Simulation summary

When Ti2Nb3Zn3 (No. 47) is calculated with r²SCAN, the formation energy from the elements is -0.12 eV/atom.